Computed values

GGA-PBE gives GdTiN2 (space group R-3m) a volume of the unit cell (hexagonal axes) of 145.0 Å³ and a number of atoms in the cell of 12.
r2SCAN+rVV10 gives GeSbTe3 (space group R-3) a unit cell volume (hexagonal axes, 30 atoms) of 981.3 Å³ and a volume per atom of 32.71 Å³.
GGA-PBEsol predicts that La2FeCoCGe2 (space group Cm) has a unit cell volume (14 atoms) of 247.3 Å³.
GGA-PBEsol gives YIrZn (space group Cmcm) a unit cell volume of 220.8 Å³ and a number of atoms in the cell of 12.
PET-MAD-S 1.6 (machine-learned potential) gives Cd2HgZnTe4 (space group Cm) a unit cell volume of 535.7 Å³, a number of atoms in the cell of 16 and a volume per atom of 33.48 Å³.
GGA-PBEsol gives Cr3GaB4 (space group Pmmm) a volume of the unit cell of 68.75 Å³ and a number of formula units Z of 1.
GGA-PBEsol gives Li2Ga2STe3 (space group C2) a volume of the conventional unit cell of 425.0 Å³, a number of formula units Z of 2 and a volume per atom of 26.56 Å³.
rVV10 predicts that Ta4WSSe9 (space group R3m) has a unit cell volume (hexagonal axes, 45 atoms) of 1001 Å³.
PET-OMAD-S (machine-learned potential) predicts that Pb3Sn2SeTe4 (space group I4mm) has a unit cell volume of 630.3 Å³, a number of formula units Z of 2 and a volume per atom of 31.51 Å³.
r²SCAN predicts that La2Cu2Sn (space group Cmmm) has a volume of the conventional unit cell (10 atoms) of 242.9 Å³ and a volume per atom of 24.29 Å³.
MACE-MPA-0 (machine-learned potential) predicts that MoGeSi (space group Cmcm) has a unit cell volume of 173.7 Å³ and a number of formula units Z of 4.
r²SCAN gives CsInO2 (space group R-3m) a unit cell volume (hexagonal axes) of 203.9 Å³ and a number of atoms in the cell of 12.
GGA-PBEsol predicts that CaZrPb2O6 (space group F-43m) has a unit cell volume of 577.0 Å³, a number of atoms in the cell of 40 and a volume per atom of 14.43 Å³.
HISS predicts that NbMo2Cu (space group P4/mmm) has a volume of the conventional unit cell (4 atoms) of 60.16 Å³ and a volume per atom of 15.04 Å³.
r2SCAN+rVV10 gives Cr6AlP (space group Pm-3) a unit-cell volume of 89.73 Å³, a number of formula units Z of 1 and a volume per atom of 11.22 Å³.
r²SCAN gives Sc4TaC4I (space group P63/mmc) a volume of the unit cell (Z = 2) of 292.0 Å³.
HSE gives cubic spinel ZnGa2O4 a cell volume of 582.6 Å³ and a number of formula units Z of 8.
GGA-PBEsol predicts that CdZn5S4TeSe (space group Cm) has a unit cell volume of 524.4 Å³ and a number of atoms in the cell of 24.
r2SCAN+rVV10 gives CdIn2Br2Cl2 (space group C2/m) a unit-cell volume of 425.0 Å³, a number of atoms in the cell of 14 and a volume per atom of 30.36 Å³.
r2SCAN+rVV10 gives RbCuCl4 (space group C2/c) a unit-cell volume (24 atoms) of 613.2 Å³.
r2SCAN+rVV10 gives Ba2Pb (space group Pnma) a conventional cell volume of 528.1 Å³ and a number of atoms in the cell of 12.
r²SCAN predicts that AgAsO3 (space group F-43m) has a unit cell volume (80 atoms) of 903.2 Å³.
r²SCAN gives RaTl3 (space group P63/mmc) a volume of the unit cell (8 atoms) of 285.6 Å³.
PET-OMat-S (machine-learned potential) predicts that CsRbAg6Se4 (space group Cm) has a volume of the unit cell of 638.9 Å³, a number of formula units Z of 2 and a volume per atom of 26.62 Å³.
r²SCAN gives MgZn7 (space group P-6m2) a unit cell volume (8 atoms) of 118.6 Å³.
r²SCAN predicts that Ag3InHfO5 (space group Cm) has a cell volume V of 275.0 Å³ and a number of formula units Z of 2.
r²SCAN predicts that Fe2IrGa (space group P4/mmm) has a cell volume of 52.64 Å³, a number of atoms in the cell of 4 and a volume per atom of 13.16 Å³.
r2SCAN+rVV10 gives RbGeIBr2 (space group Pmc21) a cell volume of 355.6 Å³, a number of atoms in the cell of 10 and a volume per atom of 35.56 Å³.
MACE-MPA-0 (machine-learned potential) predicts that BeTe (space group Fm-3m) has a unit cell volume (Z = 4) of 149.8 Å³.
GGA-PBEsol gives LuMn2B6 (space group Immm) a unit cell volume of 154.7 Å³ and a number of atoms in the cell of 18.
r²SCAN gives Li3Ca2SbO6 (space group Fddd) a cell volume of 1120 Å³ and a number of formula units Z of 8.
GGA-PBEsol gives HfZr2SnO8 (space group I-4) a cell volume V (Z = 2) of 268.2 Å³.